Computed values

Task: estimate the r2SCAN result for In3Ga2PAs4 (Imm2, orthorhombic).
Answer: lowest optical phonon at the zone centre (negative if imaginary) 46.04 cm⁻¹

Task: estimate the r2SCAN result for Sc3Co6Si2 (Im-3m).
Answer: field gradient Vzz (Sc) 1.56 ×10²¹ V/m², field gradient's asymmetry (Sc) 0.00, quadrupole coupling size (Sc) 8.32 MHz, highest NQR line (Sc) 1.78 MHz, field gradient Vzz (Co) 1.78 ×10²¹ V/m² and field gradient's asymmetry (Co) 0.91

Task: estimate the r2SCAN result for Mo2Ge (P-31m).
Answer: volume 18.6 Å³/atom

Q: What does r2SCAN + SOC give for Ba2CaPd3O6 (Fmmm, orthorhombic)?
A: The undoped conductivity over relaxation time (a, 900 K) is 0.00051 ×10¹⁸ per Ω m s, the undoped conductivity over relaxation time (b, 900 K) is 0.00022 ×10¹⁸ per Ω m s and the undoped conductivity over relaxation time (c, 900 K) is 0.00019 ×10¹⁸ per Ω m s.

Q: What does r2SCAN+U give for K4NaNi3F12 (Im-3m, cubic)?
A: The electrons per atom (filled shells, K 3p) is 6.0, the band centre from the Fermi level (filled shells, K 3p) is -10.89 eV, the electrons per atom (filled shells, Ni 3d) is 8.0, the band centre from the Fermi level (filled shells, Ni 3d) is -2.60 eV, the electrons per atom (filled shells, F 2p) is 5.7 and the band centre from the Fermi level (filled shells, F 2p) is -2.94 eV.

Q: What does r2SCAN+rVV10 shifted to the HSE06 gap give for Rb2PuO2Br4 (C2/m, monoclinic)?
A: The refractive index at 589 nm (at 42° from c) is 1.82, the refractive index at 589 nm (at 41° from a) is 1.95 and the refractive index at 589 nm (along b) is 2.04.

Task: estimate the r2SCAN result for the (103) surface plane of Sr2Cu2CoO2Se2 (I4/mmm, tetragonal) (top layer CoO, then SrCu, from the bulk band edges).
Answer: surface electron affinity 2.70 eV

Q: What does PBEsol+DMFT give for Re4Fe2PtNi3 (P4mm, tetragonal)?
A: The largest lasting moment of a d shell in the paramagnet is 1.677 μB and the largest instantaneous moment of a d shell is 2.215 μB.

Q: What does r2SCAN give for Ta3RuN (Cmcm, orthorhombic) (remark: elastically unstable)?
A: The density is 15.1 g/cm³.

Q: What does r2SCAN give for Ni3Zn (C2/m, monoclinic)?
A: The plasma frequency is 5.68 eV, the rms Fermi velocity is 3.93 ×10⁵ m/s, the resistivity times mean free path is 7.36 ×10⁻¹⁶ Ω m², the lowest plasma frequency is 5.45 eV, the highest plasma frequency is 6.05 eV and the resistivity times mean free path along best axis is 5.70 ×10⁻¹⁶ Ω m².

Task: estimate the r2SCAN result for Co5Pd4 (I4/mmm).
Answer: reflectance at 589 nm 68.18 %, refractive index at 589 nm 2.435, refractive index at 193 nm 1.041 and extinction coefficient at 193 nm 1.713

Task: estimate the PBEsol+DMFT at 600 K with a fixed double counting, paramagnetic result for VH2 (I4/mmm, tetragonal).
Answer: paramagnet's gap by DMFT 0.0 eV, mass enhancement by DMFT 1.59, electronic heat capacity coefficient γ by DMFT, per formula unit 6.2 mJ/(mol K²), largest instantaneous local moment along one axis by DMFT 1.97 μB and paramagnet's largest lasting local moment along one axis by DMFT 0.50 μB

Task: estimate the r2SCAN result for BaLa2In2O7 (P4_2/mnm, tetragonal) (T = 300 K).
Answer: frequency below which heat is carried (50%) 45 cm-1 and frequency below which heat is carried (90%) 205 cm-1

Task: estimate the r2SCAN+rVV10 with HSE06 band edges result for P63/mmc PtSn(10-11) on Fm-3m CoO(100) (remark: this method failed a lab check: a barrier's change between two metals on one substrate).
Answer: electron barrier 2.07 eV and hole barrier 1.54 eV

Task: estimate the r2SCAN result for Nb5W5Mo2 (C2/m, monoclinic) (remark: metallic, and in good metals electrons carry most of the heat).
Answer: bulk over shear modulus 2.59, longitudinal sound speed 5.35 km/s, transverse sound speed 2.70 km/s, mean sound speed 3.03 km/s, Debye temperature 353 K and minimum lattice thermal conductivity 0.92 W/(m K)

Task: estimate the r2SCAN+rVV10 result for the BaTiO3(110) (P4mm)/RbGeI3(110) (Pm-3m) interface.
Answer: work of separation 0.346 J/m², shortest distance across 2.92 Å and interface dipole -0.0225 eV

Q: What does HSE06 give for Eu4N2BrCl (P-6m2, hexagonal)?
A: The theoretical band gap is 0.75 eV.

Q: What does r2SCAN give for SrAlSn3 (C2/m, monoclinic)?
A: The mean Bader basin volume (Sr) is 20.9 Å³, the mean Bader basin volume (Al) is 21.1 Å³ and the mean Bader basin volume (Sn) is 32.9 Å³.

Q: What does r2SCAN give for Ca4RhO6 (R-3c) (at 300 K)?
A: The frequency below which heat is carried (50%) is 87 cm-1 and the frequency below which heat is carried (90%) is 234 cm-1.

Task: estimate the r2SCAN result for 3R-AgAlO2.
Answer: electron density of states mass 0.65 m_e, effective density of conduction states at 300 K 1.3e+19 per cm³, distance to the next conduction band 4.85 eV, hole mass 1.4 m_e, hole density of states mass 9.5 m_e and effective density of valence states at 300 K 7.4e+20 per cm³

Q: What does PBEsol give for LaCa6 (R-3, rhombohedral)?
A: The formation energy is 0.05 eV/atom.

Q: What does r2SCAN give for Rh3Al (I4/mmm, tetragonal)?
A: The shear modulus is 106 GPa, the Young's modulus is 277 GPa, the Poisson ratio is 0.31, the density is 10.2 g/cm³, the hydrostatic bulk modulus is 241 GPa and the universal anisotropy index is 0.69.
Measurements on Rh3Al (phase not stated) find a density of 10.089 g/cm³ (X-ray).

Task: estimate the r2SCAN result for Ti3Pd4Al2 (C2/m, monoclinic).
Answer: log moment slope with log volume 1.39 and hydrostatic bulk modulus 157 GPa

Q: What does r2SCAN + SOC give for holes in GeAs4Se7 (P-3m1) (remark: The undoped crystal's own electrons and holes change the coefficient by 10 μV/K or more up to 10¹⁹ per cm³ at 600 K and up to 10²⁰ at 900 K, and the second set's often at heavier doping and lower temperature too. Those values, of which some even have their sign reversed, hang on the gap, and on giving electrons and holes the same relaxation time. r2SCAN usually makes a gap too narrow. HSE06 gives these bands a gap of 0.66 eV)?
A: The Seebeck coefficient at 600 K (doping 1e+18 per cm³) is 200 μV/K, the Seebeck coefficient at 600 K (doping 1e+19 per cm³) is 460 μV/K, the Seebeck coefficient at 600 K (doping 1e+20 per cm³) is 278 μV/K and the Seebeck coefficient at 600 K (doping 1e+21 per cm³) is 91 μV/K.